Simulation summary

TaNbMoP<sub>3</sub> (Amm2, orthorhombic), (010)-oriented surface, 6.5 Å thin film by DFT (PBEsol) (remark: doubtful: the cells may differ in a second way, such as a distortion that only some of them made, so their differences needn't come from the stated change) -> work function 4.37 eV
Sc<sub>4</sub>RhPt<sub>2</sub>Zn (R-3m, rhombohedral), (01-12)-oriented surface, terminated by a half-occupied layer of Pt, with 2 Sc beneath by r2SCAN meta-GGA -> work function 3.50 eV
Hf<sub>3</sub>P (Cmcm, orthorhombic), (023)-oriented surface by r2SCAN meta-GGA -> work function 4.07 eV
ZnAl (P4/mmm), (110) surface, 9.9 Å film by r2SCAN meta-GGA -> work function 4.52 eV
Cu<sub>3</sub>In<sub>2</sub> (P-3m1, trigonal), (0001)-oriented surface, 16.1 Å thin film by DFT (PBEsol) -> work function 4.19 eV
Ti<sub>6</sub>O (P-31c, trigonal), (11-24)-oriented surface by r2SCAN meta-GGA -> work function 3.49 eV
BaLaAu<sub>4</sub> (P6/mmm, hexagonal), (11-20)-oriented surface, 9.5 Å thin film by r2SCAN meta-GGA -> work function 3.34 eV
Cu2Sn (P4/nmm), (001) surface by r2SCAN+rVV10 -> work function 4.66 eV
Sc<sub>3</sub>Ni<sub>3</sub>Zn (Cmcm, orthorhombic), (130)-oriented surface, without spin polarization by r2SCAN meta-GGA -> work function 3.75 eV
Ta<sub>3</sub>SiO<sub>6</sub> (R-3m, rhombohedral), (0001)-oriented surface by r2SCAN meta-GGA -> work function 7.21 eV
La3Rh2 (R-3), (0001) surface by r2SCAN meta-GGA -> work function 2.94 eV
SrAu<sub>2</sub>P<sub>4</sub> (Fddd, orthorhombic), (013)-oriented surface, terminated by a half-occupied layer of SrAu<sub>2</sub>, with P beneath by r2SCAN meta-GGA -> work function 4.14 eV
BaPdSi (P2<sub>1</sub>3, cubic), (100)-oriented surface by DFT (PBEsol) -> work function 3.05 eV
YbPb (P4/mmm), (101) surface, 5.5 Å film by DFT (PBEsol) -> work function 3.45 eV
Sc<sub>4</sub>Cu<sub>3</sub>Ag (P4/mmm, tetragonal), (101)-oriented surface, Sc-terminated, with Sc beneath by r2SCAN meta-GGA -> work function 3.42 eV
Ag<sub>4</sub>In (R-3m, rhombohedral), (10-11)-oriented surface, 10.3 Å thin film by HSEsol -> work function 4.05 eV
hafnium (Im-3m, cubic), (211)-oriented surface by r2SCAN meta-GGA -> work function 3.72 eV; vs measured: Hf (Im-3m): work function 3.53 eV (above the allotropic transition point)
Ba<sub>3</sub>Rh<sub>2</sub>RuO<sub>9</sub> (R3m, rhombohedral), (01-12)-oriented surface, terminated by 2 O, with BaO beneath by r2SCAN meta-GGA -> work function 4.28 eV
Cu<sub>2</sub>SnO<sub>3</sub> (Imm2, orthorhombic), (132)-oriented surface, Cu-terminated, with SnO<sub>2</sub> beneath by r2SCAN meta-GGA -> work function 4.90 eV
CaYRh<sub>2</sub> (P4/mmm, tetragonal), (110)-oriented surface, 7.1 Å thin film by HSE06 hybrid DFT -> work function 3.57 eV
Fe5Pt5Pd2, (100) film, about 12 Å thick (on the ordered crystal's own axes), with Ni for the outermost Fe by DFT (PBEsol) -> work function 5.08 eV
GdPdTl (P-62m), (10-10) surface, 20.0 Å film by DFT (PBEsol) -> work function 3.38 eV
IrCo<sub>2</sub> (P-6m2, hexagonal), (11-20)-oriented surface, 5.2 Å thin film by HISS (remark: not the ground state; doubtful) -> work function 4.59 eV
Hf3RhCo2 (Cmmm), (100) surface, 6.7 Å film by DFT (PBEsol) -> work function 4.13 eV